Calculated properties

## a-Ni54Ta40P6
DFT (r2SCAN) results
remark: a learned potential made the glass; some cells are partly ordered
Kubo–Greenwood ρ_dc at 300 K: 170 μΩ·cm

## a-Ni55P23Ta17W5
DFT (r2SCAN) results
remark: a learned potential made the glass
Kubo–Greenwood ρ_dc at 300 K: 189 μΩ·cm